Computed values

r2SCAN meta-GGA gives the (110) surface plane of Cu3Au-type Pt3Sn (outermost layer PtSn, subsurface 2 Pt and, on the other side, outermost layer 2 Pt, subsurface PtSn) a mean surface energy of 1.67 J/m² and a mean tensile surface stress averaged over directions of 0.8 N/m.